DFT results

Compound  Method  Remark  Result
CaCu5-type YCo5(11-21)/bcc W(100) interface  r2SCAN+rVV10  -  interfacial work of separation 5.23 J/m^2; closest atomic contact across the interface 2.34 angstrom; V_CPD -0.42 eV
P-3m1 Ta2C(0001) on I4/mmm Mn3Ga(001)  r2SCAN+rVV10  -  interfacial work of separation 4.95 J/m^2; closest atomic contact across the interface 2.65 angstrom; V_CPD 0.76 eV
cubic RbGeI3(110)/cubic BAs(110) interface  r2SCAN+rVV10  -  interfacial work of separation 0.45 J/m^2; closest atomic contact across the interface 2.35 angstrom; interface dipole -0.13 eV
orthorhombic TiGe2(010)/cubic BP(110) interface  r2SCAN+rVV10  this method failed a lab check: work of separation  interfacial work of separation 2.13 J/m^2
NiAl(110)/AlF3(11−20) (rhombohedral trifluoride structure)  r2SCAN+rVV10  this method failed a lab check: a work of adhesion's change between two substrates  interfacial work of separation 0.43 J/m^2; work of adhesion Wad (at most 2γ_metal) 0.43 J/m^2; wetting angle 141 degrees
cubic YSe(100)/tetragonal PbTiO3(100) interface  r2SCAN+rVV10  this method failed a lab check: work of separation  interfacial work of separation 2.77 J/m^2
cubic LaTe(100)/cubic Yb(111) interface  r2SCAN+rVV10  -  interfacial work of separation 1.06 J/m^2; closest atomic contact across the interface 3.27 angstrom
Os(0001) on N-ended Ta2N(0001) (ε-Fe2N structure)  r2SCAN+rVV10  -  interfacial work of separation 2.95 J/m^2; work of adhesion Wad (at most 2γ_metal) 2.95 J/m^2; wetting angle 101 degrees; metal–substrate distance 1.35 angstrom
hexagonal ZrB2(10-11)/rhombohedral AgInO2(01-12) interface  r2SCAN+rVV10  this method failed a lab check: work of separation  interfacial work of separation 2.74 J/m^2
P63/mmc Be(0001) on P-3m1 Pd3P2S8(0001)  r2SCAN+rVV10  this method failed a lab check: work of separation  interfacial work of separation 1.01 J/m^2
orthorhombic TlI(010)/cubic Cs2PtCl6(110) interface  r2SCAN+rVV10  -  interfacial work of separation 0.17 J/m^2; closest atomic contact across the interface 3.29 angstrom; interface dipole -0.16 eV
Cmc21 WP2(010) on F-43m GaSb(100)  r2SCAN+rVV10  this method failed a lab check: work of separation  interfacial work of separation 0.911 J/m^2
rhombohedral CuAlO2(01-12)/cubic Ag3PO4(110) interface  r2SCAN+rVV10  -  interfacial work of separation 1.20 J/m^2; closest atomic contact across the interface 1.89 angstrom; interface dipole 0.04 eV
tetragonal Bi2O2Se(103)/rhombohedral Bi2Te3(0001) interface, lattice match 2  r2SCAN+rVV10  -  interfacial work of separation 0.359 J/m^2; closest atomic contact across the interface 3.26 angstrom; interface dipole 0.00443 eV
Pm-3m TlBr(110) on Cm ScAl3N4(010) [wurtzite (11-20)]  r2SCAN+rVV10  -  interfacial work of separation 0.684 J/m^2; closest atomic contact across the interface 2.53 angstrom; interface dipole 0.0493 eV
tetragonal BaSrTi2O6(110) [perovskite (100)]/orthorhombic Sb2Se3(100) interface  r2SCAN+rVV10  -  interfacial work of separation 0.40 J/m^2; closest atomic contact across the interface 2.67 angstrom; interface dipole 0.41 eV
hexagonal CrSb(10-10)/1:2 ordered perovskite Ba3MgNb2O9(11-20) interface  r2SCAN+rVV10  this method failed a lab check: work of separation  interfacial work of separation 1.03 J/m^2
P42/mnm MgF2(100) on I4/mmm SrO2(001)  r2SCAN+rVV10  -  interfacial work of separation 0.247 J/m^2; closest atomic contact across the interface 2.48 angstrom; interface dipole 0.0717 eV
hexagonal Ru(10-10)/AlB2-type YSi2(10-10) interface, lattice match 3  r2SCAN+rVV10  -  interfacial work of separation 4.23 J/m^2; closest atomic contact across the interface 2.35 angstrom; V_CPD 0.292 eV
Re(0001) on Ta-ended TaN(0001) (ε-TaN structure)  r2SCAN+rVV10  -  interfacial work of separation 6.04 J/m^2; work of adhesion Wad (at most 2γ_metal) 6.04 J/m^2; wetting angle 27.9 degrees; metal–substrate distance 2.11 angstrom
cubic BaO(100)/tetragonal Sr3Ti2O7(001) interface  r2SCAN+rVV10  -  interfacial work of separation 1.38 J/m^2; closest atomic contact across the interface 2.58 angstrom; interface dipole -0.372 eV
perovskite YScO3(110)/Ruddlesden-Popper Ca3Ti2O7(110) interface  r2SCAN+rVV10  -  interfacial work of separation 2.23 J/m^2; closest atomic contact across the interface 1.87 angstrom; interface dipole 1.22 eV
CuPd(110) on NbB(010) (CrB structure)  r2SCAN+rVV10  -  interfacial work of separation 4.23 J/m^2; work of adhesion Wad (at most 2γ_metal) 3.90 J/m^2; wetting angle 0 degrees; metal–substrate distance 2.21 angstrom
fcc Au(111)/tetragonal TiAl3(101) interface  r2SCAN+rVV10  -  interfacial work of separation 3.17 J/m^2; closest atomic contact across the interface 2.45 angstrom; V_CPD 0.81 eV